Calculated properties

ZnO₂H₂(001)/rhombohedral Al₂O₃(01-12) by r2SCAN+rVV10 => ideal work of separation 2.10 J m-2, closest atomic contact across the interface 1.86 Å, dipole potential step across the interface -0.165 eV
LaAsO₃ (space group P2₁/c, #14) by r²SCAN => electron Fröhlich coupling constant 3.63, electron polaron binding energy 208 meV, Fröhlich electron-phonon coupling parameter for holes 5.18, binding energy of the hole polaron 310 meV, average longitudinal optical (LO) phonon energy 54 meV